Computed values

1. NaScS2 in R-3m, (11-20) surface, 3.7 Å film: HSE06 mean distance to the nearest neighbour 2.508 Å, distance between the film's outermost nuclei 2.149 Å, shortest distance between two atoms 2.417 Å
2. monoclinic MgTi5N6 in C2/m: r2SCAN+DMFT at 600 K magnetic ions' share of the states at the poorer edge of the gap by DMFT, taken as 0 if there is no gap or a wide band sets it 0.00 %
3. orthorhombic CaLaRu6B4 in Pmmm: r2SCAN mean Bader charge (Ca) 1.33 e, mean Bader charge (La) 1.41 e, mean Bader charge (Ru) -0.25 e, mean Bader charge (B) -0.31 e
4. rhombohedral HfNi3 in R-3m: HSE06 + SOC undoped conductivity over relaxation time (300 K) 130 ×10¹⁸ per Ω m s, undoped conductivity over relaxation time (600 K) 130 ×10¹⁸ per Ω m s, undoped conductivity over relaxation time (900 K) 140 ×10¹⁸ per Ω m s
5. orthorhombic Mg4ZnSe5 in Cmc2_1: HSE06 calculated least direct gap 3.35 eV, calculated band gap with spin-orbit coupling 3.23 eV, density 3.60 g/cm³, energy above competing phases 6 meV/atom
6. orthorhombic CaMgGe in Pnma, (100) slab, d_slab = 7.4 Å: r2SCAN surface energy 0.90 J/m²
7. orthorhombic SrO2 in Immm: HSE06+BSE binding energy of the lowest direct exciton 2.005 eV
8. ScV6Sn6 in P6/mmm: r2SCAN electrons per atom (filled shells, Sn 5p) 2.9, band centre from the Fermi level (filled shells, Sn 5p) -3.11 eV
9. monoclinic Tl2CoBr4 in P2_1/m: r2SCAN+U+rVV10 bulk over shear modulus 3.62, longitudinal sound speed 2.01 km/s, transverse sound speed 0.91 km/s, mean sound speed 1.02 km/s, Debye temperature 96 K, minimum lattice thermal conductivity 0.21 W/(m K)
10. cubic Ca6Mg2Rh in Fm-3m: r2SCAN reflectance (450 nm) 55 %, reflectance (550 nm) 68 %, reflectance (633 nm) 74 %, reflectance (650 nm) 75 %
11. trigonal TlYGeCl6 in P312: r2SCAN+rVV10 energy above hull 53 meV/atom, cohesive energy 3.84 eV/atom, density 3.51 g/cm³, formation energy with spin-orbit coupling -1.744 eV/atom
12. V5MoRu2 in I4/mmm: r2SCAN wavelength (dip in reflectance) 440 nm, reflectance (dip in reflectance) 59 %